First-principles data

Within r2SCAN, N2 Pt1 Y2 [I4/mmm, #139] is found to have a Drude plasma frequency of 1.02 eV, a Fermi velocity v<sub>F</sub> (rms) of 3.61 ×10⁵ m/s, an interconnect figure of merit ρλ of 203 ×10⁻¹⁶ Ω m², a minimum plasma frequency of 0.96 eV, a maximum plasma energy ħω_p of 1.12 eV and a ρλ along the most favorable axis of 183 ×10⁻¹⁶ Ω m².

Mo5 Ta6 W1 [Immm, #71] was studied in r2SCAN, where its Drude plasma frequency equals 7.49 eV, its Fermi velocity v<sub>F</sub> (rms) equals 7.70 ×10⁵ m/s, its interconnect figure of merit ρλ equals 7.35 ×10⁻¹⁶ Ω m², its minimum plasma frequency equals 7.05 eV, its maximum plasma energy ħω_p equals 7.90 eV and its ρλ along the most favorable axis equals 6.68 ×10⁻¹⁶ Ω m².